Computed values

1. Tc3CrBiSr3O12 (R3): r²SCAN+U net moment 0.00 μB/formula unit